Calculated properties

Crystal; Symmetry; Functional; Result
MgTe (magnesium telluride); Fm-3m, no. 225; r2SCAN+rVV10; "centroid of the Mg-projected phonon DOS 175 cm^-1; centroid of the Te-projected phonon DOS 90 cm^-1"
YAl2N3; Cmc21; r2SCAN; "centroid of the Y-projected phonon DOS 180 cm^-1; centroid of the Al-projected phonon DOS 430 cm^-1; centroid of the N-projected phonon DOS 553 cm^-1"
Zr2Ga; I4/mcm, no. 140; r2SCAN; "centroid of the Zr-projected phonon DOS 142 cm^-1; centroid of the Ga-projected phonon DOS 167 cm^-1"
CaNbF6; P-1, no. 2; r2SCAN; "centroid of the Ca-projected phonon DOS 237 cm^-1; centroid of the Nb-projected phonon DOS 256 cm^-1; centroid of the F-projected phonon DOS 238 cm^-1"
La2IrIn8; P4/mmm, no. 123; r2SCAN; "centroid of the La-projected phonon DOS 116 cm^-1; centroid of the Ir-projected phonon DOS 104 cm^-1; centroid of the In-projected phonon DOS 98 cm^-1"
Cu2HgSiTe2S2; C2, no. 5; r2SCAN; "centroid of the Cu-projected phonon DOS 111 cm^-1; centroid of the Hg-projected phonon DOS 58 cm^-1; centroid of the Si-projected phonon DOS 337 cm^-1; centroid of the Te-projected phonon DOS 118 cm^-1; centroid of the S-projected phonon DOS 255 cm^-1"
SmBr3; Cmcm; r2SCAN+rVV10; "centroid of the Sm-projected phonon DOS 107 cm^-1; centroid of the Br-projected phonon DOS 116 cm^-1"
C6H6N4S2; P2_1/c, no. 14; r2SCAN+rVV10; "centroid of the C-projected phonon DOS 860 cm^-1; centroid of the H-projected phonon DOS 1644 cm^-1; centroid of the N-projected phonon DOS 666 cm^-1; centroid of the S-projected phonon DOS 311 cm^-1"
Ca2(CO3)F2; Pbcn, no. 60; r2SCAN; "centroid of the Ca-projected phonon DOS 213 cm^-1; centroid of the C-projected phonon DOS 1018 cm^-1; centroid of the O-projected phonon DOS 504 cm^-1; centroid of the F-projected phonon DOS 264 cm^-1"
MgZrSe3; P2_1/m, no. 11; r2SCAN+rVV10; "centroid of the Mg-projected phonon DOS 216 cm^-1; centroid of the Zr-projected phonon DOS 150 cm^-1; centroid of the Se-projected phonon DOS 142 cm^-1"
BaMnH9; P6_3/mmc, no. 194; r2SCAN; "centroid of the Ba-projected phonon DOS 77 cm^-1; centroid of the Mn-projected phonon DOS 291 cm^-1; centroid of the H-projected phonon DOS 1111 cm^-1"
GaTiSbO6; P42nm; r2SCAN; "centroid of the Ga-projected phonon DOS 222 cm^-1; centroid of the Ti-projected phonon DOS 302 cm^-1; centroid of the Sb-projected phonon DOS 237 cm^-1; centroid of the O-projected phonon DOS 473 cm^-1"